Computed values

With r2SCAN, we obtain for the point defect Br(i) in Ga5Gd3O12 garnet a volume occupied by a single inserted Br atom of 30.8 Å³ and a Br-induced change in net cell magnetic moment (one atom added) of 1 Bohr magnetons.